Simulation summary

r2SCAN meta-GGA run on MgScNO (space group P4/mmm) finished: entropy at 298.15 K = 60.72 J/(mol K)